Simulation summary

[r²SCAN+U] Sr5Pu3O12 (space group Amm2): net moment = 0.50 μB/atom